Task: estimate the r²SCAN result for a small electron polaron in SrCa(CO3)2 (#26).
Answer: trapping energy 1.77 eV, level below conduction band 4.30 eV, distortion energy 2.53 eV and hopping barrier 1.10 eV

Task: estimate the r2SCAN+rVV10 result for a small electron polaron in Ta6O13(TeO3)2 (#176).
Answer: trapping energy 0.03 eV, level below conduction band 0.57 eV and distortion energy 0.54 eV

Q: What does r2SCAN+rVV10 give for a self-localized hole in KLaS2 (#166)?
A: The trapping energy is 0.17 eV, the level above valence band is 0.64 eV, the distortion energy is 0.47 eV and the hopping barrier is 0.05 eV.

Q: What does r²SCAN give for a self-trapped hole in AgZn2InS4 (I-42m) (remark: no self-trapped carrier was found)?
A: The trapping energy is 0.00 eV.

Q: What does r²SCAN give for a small electron polaron in BaSm2PtO5 (#127)?
A: The trapping energy is 0.79 eV, the level below conduction band is 1.91 eV, the distortion energy is 1.12 eV and the hopping barrier is 0.46 eV.

Task: estimate the r²SCAN result for a self-localized hole in Ba4Nb2TeO12 (#160).
Answer: trapping energy 0.74 eV, level above valence band 1.83 eV, distortion energy 1.09 eV and hopping barrier 0.21 eV

Task: estimate the r2SCAN+rVV10 result for a self-trapped electron in CsTmZnSe3 (Cmcm) (remark: no self-trapped carrier was found).
Answer: trapping energy 0.00 eV

Q: What does r²SCAN give for a self-localized hole in β-SiB3 (remark: no self-trapped carrier was found)?
A: The trapping energy is 0.00 eV.

Task: estimate the r²SCAN result for a self-localized hole in Mg3SeS2 (#71).
Answer: trapping energy 0.13 eV, level above valence band 1.04 eV and distortion energy 0.91 eV

Task: estimate the r2SCAN+rVV10 result for a small electron polaron in orthorhombic CsAgCl2 (remark: no self-trapped carrier was found).
Answer: trapping energy 0.00 eV

Task: estimate the r²SCAN result for a self-localized hole in andalusite (Al2SiO5).
Answer: trapping energy 1.17 eV, level above valence band 2.72 eV and distortion energy 1.55 eV

Task: estimate the r²SCAN result for a self-trapped hole in YWN3 (P21/m).
Answer: trapping energy 0.14 eV, level above valence band 0.60 eV and distortion energy 0.46 eV